DFT results

When the Ir(100)/Sb2S3(100) contact is calculated with r²SCAN+rVV10 with HSE06 band edges (remark: this method failed a lab check: a barrier's change between two metals on one substrate), the n-type Schottky barrier is 0.979 eV and the p-type Schottky barrier is 0.806 eV.
We ran DFT (PBEsol) on Be2KCsBr6 (Cm) and found that its atomic volume is 31 Å^3/atom.
We ran r2SCAN meta-GGA on PuRhGa (P-62m) and found that its shortest Rh–Ga bond length is 2.61 Å and its shortest Pu–Rh bond length is 2.89 Å.
We ran r2SCAN meta-GGA on ScZr2N2 (Immm) and found that its ⟨V_Bader⟩(Sc) is 11.2 Å3, its ⟨V_Bader⟩(Zr) is 17.2 Å3 and its ⟨V_Bader⟩(N) is 13.4 Å3.
When Ga2BaSe2S2 (Cccm) (T = 600 K) is calculated with r²SCAN+rVV10, the median speed of the phonons responsible for heat conduction along the hardest heat-flow direction is 1.4 km/s and the median lifetime of phonons carrying heat along the worst-conducting direction is 11 ps.
When AgRb2Cl3 (Pnma) is calculated with r²SCAN+rVV10, the isochoric specific heat capacity (298 K) is 0.378 J/g·K.
When skutterudite Ru4LaP12 is calculated with HSEsol, the magnetization M is 0.0 μB per atom.
We ran HSE06 + SOC on conduction electrons in Sn4CaSe5 (Immm) and found that its (S²σ/τ)_max at T = 600 K subject to abs(S) ≥ 100 μV/K is 20 ×10¹⁰ W/(m K² s) and its (S²σ/τ)_max at T = 900 K subject to abs(S) ≥ 100 μV/K is 39 ×10¹⁰ W/(m K² s).
When Ga2AlLaO6 (R-3) is calculated with DFT (PBEsol), the enthalpy of formation is -2.6 eV per atom.
When HfInNaF6 (P312) (+2% isotropic strain within the (10-10) plane) is calculated with BLYP, the directional harmonic mean hole mass ⟨1/mh*⟩⁻¹ is 1.642 mₑ, the strain energy is 1.394 meV per atom and the direction-averaged in-plane stress σip (positive for tension) is 0.531 GPa.
We ran r²SCAN+rVV10 with HSE06 band edges on the SnO2(110)/ZnO(10-10) heterointerface and found that its VBM of the film relative to the substrate is -1.29 eV and its CBM of the film relative to the substrate is -0.960 eV. Experimentally, the interface of ZnO with SnO2 has a valence band offset of 0 eV (in size).
When OsYB2 (Pnma) is calculated with r2SCAN meta-GGA, the bulk elastic modulus is 215 GPa.
When MnFeF5·2H2O (Imma) is calculated with r²SCAN+U, the hull distance is 0.0 meV per atom and the theoretical density is 2.92 g/cc.
We ran r²SCAN+rVV10 on MnPt(110) on top of TiO2(112) (I41/amd) and found that its shortest nearest-neighbor distance across the interface is 1.87 Å and its interface dipole (ID) is -0.984 eV.
We ran r²SCAN+rVV10 on PtCoO2(0001) on top of Li3As(0001) and found that its shortest nearest-neighbor distance across the interface is 1.87 Å and its interface dipole (ID) is 4.64 eV.
We ran r²SCAN shifted to the HSE06 gap on 24R-ZnS (R3m) and found that its photon energy at which the direct absorption coefficient reaches 1 μm⁻¹ is 3.42 eV, its theoretical energy difference ΔE (absorption onset minus band gap) is 0.03 eV, its photon energy at which the direct absorption coefficient reaches 10 μm⁻¹ is 4.61 eV, its α_direct at λ = 589 nm is 0.00 per μm and its ideal solar cell efficiency for a 0.5 μm thick absorber with direct absorption only is 1.6 %.
When HgBeS2 (I-42d) is calculated with HSE06+D3, the magnetization M is 0.0 μB per atom.
When HfCeSr2As4 (P2/m) is calculated with r²SCAN+rVV10, the hole effective mass at 9° from the a axis is 0.54 mₑ, the mh* (∥ b) is 0.61 mₑ and the effective mass of holes at 9° to the ab-plane normal is 1.2 mₑ.
When Zn9AgRu2 (P4/mmm) is calculated with r2SCAN meta-GGA, the bare Drude plasma energy is 4.24 eV, the lowest of the three principal unscreened plasma energies is 3.38 eV, the first (lowest) plasmon energy is 14.43 eV, the plasmonic figure of merit −ε′/ε″ at 633 nm is 0.24, the solar absorptance of an opaque sample is 40 % and the daylight transmission at 10 nm thickness is 23 %.
When NiFr2Cl4 (I4/mmm) is calculated with r²SCAN+U+rVV10, the AFM ordering temperature (TN) is 121 K, the T_ord (mean field) is 298 K, the paramagnetic Curie–Weiss temperature is -315 K, the magnon band width is 77 meV and the maximum spin-wave velocity is 41 km/s.
When a Se substitutional on N in Be2CaN2 (I4/mcm) (1/16 substitution) is calculated with r2SCAN meta-GGA, the lattice parameter a is 5.633 Å, the length of lattice vector c is 7.029 Å, the mean dopant–neighbour distance over the 3 closest atoms is 2.025 Å and the volume change per atom is 6.414 %.
When PtAgKF6 (P312) (same cell size and shape as RbAgPtF6) is calculated with r²SCAN+D3(BJ)-ATM, the one-third of the trace of the high-frequency dielectric tensor is 2.212, the directionally averaged long-wavelength refractive index is 1.487 and the Δn (ne − no) is -0.131.
We ran r2SCAN meta-GGA on NpLaCaO6 (P-31c) and found that its average partial charge on calcium by Bader partitioning is 1.59 e, its average partial charge on lanthanum by Bader partitioning is 2.26 e, its average partial charge on neptunium by Bader partitioning is 2.91 e and its average partial charge on oxygen by Bader partitioning is -1.13 e.
We ran r2SCAN meta-GGA on Aurivillius-phase W2Bi2O9 (Pbcn) and found that its elastic stiffness constant C11 is 140 GPa, its elastic stiffness constant C12 is 56.5 GPa, its elastic stiffness constant C13 is 26.1 GPa, its elastic stiffness constant C22 is 151 GPa, its elastic stiffness constant C23 is 18.5 GPa and its elastic stiffness constant C33 is 130 GPa.